crystal; space group; functional; result; measured
RhNbTe₅; Cmcm; r2SCAN+rVV10; "distance to the convex hull 41 meV per atom; atomisation energy per atom 4.01 eV atom⁻¹; electronic density of states at the Fermi level N(E_F) 0.39 per eV per atom; band value of the electronic specific heat coefficient 6.44 mJ/(mol K²); ρ_calc 7.29 g/cm^3; E_form (SOC) -0.420 eV atom⁻¹"; -
Pt₃Pd₃Ni₂; Pmmm; r2SCAN meta-GGA; "distance to the convex hull 53 meV per atom; atomisation energy per atom 4.87 eV atom⁻¹; electronic density of states at the Fermi level N(E_F) 1.13 per eV per atom; band value of the electronic specific heat coefficient 21.36 mJ/(mol K²); ρ_calc 14.93 g/cm^3; E_form (SOC) -0.039 eV atom⁻¹"; -
ordered Hg₀.₄Zn₀.₆O; Pc; PET-MAD, harmonic, at constant volume, on a structure that the potential relaxed and DFT didn't; MLIP harmonic C_V(298 K) 41.4 J/(mol K); -
Ti2Ag3; P4/nmm; PBEsol+DMFT; Sommerfeld parameter γ 17.715 mJ/(mol K²); -
α-lead orthovanadate (Pb3V2O8); -; r2SCAN meta-GGA; "heat capacity at constant volume (50 K) 86 J/(mol K); heat capacity at constant volume (100 K) 151 J/(mol K); heat capacity at constant volume (200 K) 220 J/(mol K); heat capacity at constant volume (298 K) 256 J/(mol K); heat capacity at constant volume (600 K) 302 J/(mol K); heat capacity at constant volume (1000 K) 315 J/(mol K)"; -
NaCl-type barium telluride (BaTe); -; r2SCAN meta-GGA; "orientation-averaged linear thermal expansion coefficient α_L(300 K) 14.39 ×10⁻⁶ K⁻¹; Grüneisen γ(300 K) 1.430; C_p(300 K) 50.14 J/(mol K); entropy S at T = 298.15 K 100.28 J/(mol K)"; standard entropy 99.6 J/(mol K) (298 K)
RhIr₃Sr₂; R3̄m; PBEsol+DMFT; Sommerfeld parameter γ 15.858 mJ/(mol K²); -
PuUY₂P₄; P2/m; r2SCAN meta-GGA; "distance to the convex hull 1 meV per atom; atomisation energy per atom 5.47 eV atom⁻¹; electronic density of states at the Fermi level N(E_F) 0.55 per eV per atom; band value of the electronic specific heat coefficient 10.40 mJ/(mol K²); ρ_calc 7.01 g/cm^3; E_form (SOC) -1.666 eV atom⁻¹"; -